Simulation summary

orthorhombic MoCuSi₂ in Immm
functional: r²SCAN
largest atomic moment: 0.31 μB
magnetisation: 0.00 T
size of the spin polarisation at Fermi level: 0.00 %
lead of parallel spins over the best other order: -47 meV per magnetic atom

PrCoGe in P4/nmm
functional: r²SCAN
remark: 4f moments left out
largest atomic moment: 1.51 μB
magnetisation: 0.00 T
size of the spin polarisation at Fermi level: 0.00 %

orthorhombic Ba₂RuO₃ in Immm
functional: r²SCAN
largest atomic moment: 0.98 μB
magnetisation: 0.00 T
lead of parallel spins over the best other order: -24 meV per magnetic atom

tetragonal PdCrSbO₆ in P4₂nm
functional: r²SCAN
largest atomic moment: 2.33 μB
magnetisation: 0.00 T
lead of parallel spins over the best other order: -7 meV per magnetic atom